Calculated properties

Cu2 O6 Rh1 Se1 (C2/c)
functional: r2SCAN
net moment: 0.10 μB/atom

FeNi6Cu (P4/mmm)
functional: r2SCAN
net moment: 0.85 μB/atom

Cu23 Sn6 (Fm-3m)
functional: r2SCAN
net moment: 0.00 μB/atom

Ag3 Cl7 Ru1 (Cm)
functional: r2SCAN+rVV10
net moment: 0.18 μB/atom

Al1 Co1 Ir1 Zr1 (F-43m), (001)-plane biaxial strain: +2.4%
functional: SCAN
net moment: 0.25 μB/atom

Ag1 Ti2 Zn3 (P4/mmm)
functional: r2SCAN
net moment: 0.00 μB/atom

O7 Ta1 Y3 (C2221)
functional: HSE06
net moment: 0.00 μB/atom

L12 PtNi3 (Pm-3m)
functional: WC
net moment: 0.62 μB/atom
experimental value: saturation moment per atom = 0.38 μB (Cu3Au type (L1_2), ordered, annealed, ordered; extrapolated to 0 K)

beta-FeB (Pnma)
functional: PBEsol
net moment: 0.56 μB/atom
experimental value: saturation moment per atom = 0.56 μB (extrapolated to 0 K)

Ni5Rh2Cu2 (C2/m)
functional: r2SCAN
net moment: 0.62 μB/atom

Co1 Fe2 Ni3 (P1)
functional: BEEF-vdW
net moment: 1.47 μB/atom

Co1 Pd2 Pt1 (P4mm)
functional: r2SCAN
net moment: 0.76 μB/atom

Al1 Ni1 O2 (C2/m)
functional: r2SCAN
net moment: 0.00 μB/atom

In5 Pd1 Y1 (P4/mmm)
functional: r2SCAN
net moment: 0.00 μB/atom

Cl6 Ga1 K1 Na1 Rb1 (P21)
functional: r2SCAN
net moment: 0.00 μB/atom

Mo1 Se2 Te4 V2 (P3m1)
functional: PBEsol+SOC
net moment: 0.20 μB/atom

MnFe3Ni3 (R3m)
functional: r2SCAN
net moment: 2.00 μB/atom

Sr4Al7Si16 (P-43n)
functional: r2SCAN
net moment: 0.00 μB/atom

As3 Bi1 Ni4 (Cmcm)
functional: r2SCAN
net moment: 0.00 μB/atom

SnHfReS6 (P3m1)
functional: TPSS
net moment: 0.10 μB/atom

chalcopyrite BeSnAs2 (I-42d)
functional: r2SCAN+rVV10
net moment: 0.00 μB/atom

Ag7 Cd4 S16 Si4 Zn1 (P1)
functional: r2SCANh
net moment: 0.00 μB/atom

Al4 Fe7 Zn1 (P-3m1)
functional: r2SCAN
net moment: 1.41 μB/atom

CsTiBr3 (C2/m)
functional: r2SCAN+U+rVV10
net moment: 0.00 μB/atom